Crystal	Space group	Case	Theory	Remark	Result
Cu	Fm-3m	+1% [111] uniaxial strain	PET-OMat-S (machine-learned potential)	-	strain energy 0.711 meV/atom; applied uniaxial stress (σ > 0 for tension) 1.915 GPa
BeZnSeTe	R3m	-1% biaxial strain in the (0001) plane	PET-MAD-S 1.6 (machine-learned potential)	-	strain energy 1.810 meV/atom; avg. in-plane stress (+ = tension) -1.329 GPa
rock-salt ZrC	Fm-3m	+1.12% shear strain between [110] and [001]	CHGNet 0.3.0 (machine-learned potential)	-	strain energy 0.588 meV/atom; tangential stress 1.200 GPa
hexagonal ReB2	-	under uniaxial strain of +1% in the [0001] direction, other dimensions fixed	PET-OMAD-S (machine-learned potential)	-	strain energy 2.501 meV/atom; applied uniaxial stress (σ > 0 for tension) 8.735 GPa
zincblende ZnTe	-	-3.6% (001) biaxial strain, out-of-plane dimension fixed	Stillinger-Weber (force field)	-	strain energy 29.94 meV/atom; avg. in-plane stress (+ = tension) -5.512 GPa
As2 In7 N2 P3	Cm	-1% (010) biaxial strain	PBEsol	-	strain energy 2.059 meV/atom; avg. in-plane stress (+ = tension) -1.403 GPa
beta-brass (CuZn)	Pm-3m	+2% biaxial strain in the (111) plane, other dimensions held	PBEsol	doubtful	strain energy 9.275 meV/atom
Nb1 Ru4 Ta1 Ti2	P4/mmm	+2.4% (001) biaxial strain	PBEsol	doubtful	strain energy 13.25 meV/atom
α-Ti	P63/mmc	+2.25% [0001] uniaxial strain	GFN1-xTB (tight binding)	-	strain energy 5.762 meV/atom; applied uniaxial stress (σ > 0 for tension) 3.524 GPa
rocksalt CaS	Fm-3m	-1.6% (111) biaxial strain	LDA	-	strain energy 4.531 meV/atom; avg. in-plane stress (+ = tension) -2.094 GPa
Bi1 Fe3 Ga1 Y1	P-6m2	-1.5% [1-100] uniaxial strain	SevenNet-0 (machine-learned potential)	-	strain energy 1.255 meV/atom; applied uniaxial stress (σ > 0 for tension) -1.537 GPa
3R-AgInO2	-	+0.5% (0001) biaxial strain	PET-MAD-S 1.6+D3(BJ) (machine-learned potential)	-	strain energy 0.452 meV/atom; avg. in-plane stress (+ = tension) 0.985 GPa
Ba1 O6 Sr1 Zr2	Fm-3m	sheared by +3.38% between the [110] and [001] axes	PBEsol	-	strain energy 4.226 meV/atom; tangential stress 2.796 GPa
3C-SiC	-	+2% [110] uniaxial strain	EDIP (force field)	-	strain energy 4.741 meV/atom; applied uniaxial stress (σ > 0 for tension) 7.198 GPa
S1 Se1 Zn2	P-4m2	-3% (001) biaxial strain	Stillinger-Weber (force field)	-	strain energy 13.33 meV/atom; avg. in-plane stress (+ = tension) -3.565 GPa
wurtzite ZnS	-	-2% [0001] uniaxial strain	Stillinger-Weber (force field)	-	strain energy 1.696 meV/atom; applied uniaxial stress (σ > 0 for tension) -1.442 GPa
ZB InP	-	-0.75% (111) biaxial strain	PBE	-	strain energy 1.499 meV/atom; avg. in-plane stress (+ = tension) -1.008 GPa
C1 Ge1	R-3m	+2.4% (0001) biaxial strain, out-of-plane dimension fixed	GFN1-xTB (tight binding)	-	strain energy 15.54 meV/atom; avg. in-plane stress (+ = tension) 7.563 GPa
Ca1 Ge1 Li2 O4	I-42m	+3% (001) biaxial strain	r2SCAN	-	strain energy 9.598 meV/atom; avg. in-plane stress (+ = tension) 5.206 GPa
hexagonal GaN	-	-2.25% (0001) biaxial strain	AM05	-	strain energy 16.33 meV/atom; avg. in-plane stress (+ = tension) -10.43 GPa
rocksalt TiC	-	-1.6% (001) biaxial strain	MEAM (force field)	-	strain energy 10.58 meV/atom; avg. in-plane stress (+ = tension) -10.14 GPa
SnSi3	P-4m2	-2.4% uniaxial strain along [100], other dimensions held	TPSS	-	strain energy 6.397 meV/atom; applied uniaxial stress (σ > 0 for tension) -3.669 GPa
cubic CdTe	-	+1% (001) biaxial strain	SCAN	-	strain energy 1.191 meV/atom; avg. in-plane stress (+ = tension) 0.385 GPa
cubic SrTiO3	Pm-3m	+1.6% (001) biaxial strain	PBE+U	-	strain energy 6.433 meV/atom; avg. in-plane stress (+ = tension) 5.054 GPa
Cu2 O1	Pn-3m	under uniaxial strain of +1.5% in the [001] direction, other dimensions fixed	rigid-ion Morse (force field)	-	strain energy 0.945 meV/atom; applied uniaxial stress (σ > 0 for tension) 1.540 GPa
2H-AlN	-	+1.2% [1-100] uniaxial strain	MEAM (force field)	-	strain energy 0.869 meV/atom; applied uniaxial stress (σ > 0 for tension) 2.233 GPa
cubic diamond (C)	-	+2% (001) biaxial strain, out-of-plane dimension fixed	GFN1-xTB (tight binding)	-	strain energy 17.73 meV/atom; avg. in-plane stress (+ = tension) 24.53 GPa
L12 ScAl3	Pm-3m	+2.4% biaxial strain in the (111) plane	PET-OMat-S (machine-learned potential)	-	strain energy 9.975 meV/atom; avg. in-plane stress (+ = tension) 3.784 GPa
Li2 Nb1 O6 Ta1	R3	+1.5% (0001) biaxial strain, out-of-plane dimension fixed	PBE	-	strain energy 3.040 meV/atom; avg. in-plane stress (+ = tension) 3.479 GPa
Cu3Au-type PdCu3	-	+1.6% (001) biaxial strain, out-of-plane dimension fixed	CHGNet 0.3.0 (machine-learned potential)	-	strain energy 5.751 meV/atom; avg. in-plane stress (+ = tension) 4.253 GPa
Au1 Hf2	I4/mmm	+0.8% (001) biaxial strain	PET-OMAD-S (machine-learned potential)	-	strain energy 0.447 meV/atom; avg. in-plane stress (+ = tension) 0.454 GPa
Fe1 Ni3	C2/m	+1% (001) biaxial strain	MACE-MPA-0 (machine-learned potential)	-	strain energy 1.908 meV/atom; avg. in-plane stress (+ = tension) 2.675 GPa